Simulation summary

* CHfN₄Nb₄ (R3m, #160): r²SCAN average volume per atom 11.0 Å³/atom
* Ag₂K (Imma, #74): r²SCAN mass density 5.321 g/cm³, nearest-neighbor distance averaged over all atoms 3.013 angstrom, unit-cell parameter a 4.887 angstrom, b 8.158 angstrom, length of lattice vector c 7.979 angstrom, ⟨dNN⟩ (Ag site, 4-fold coordination) 2.837 angstrom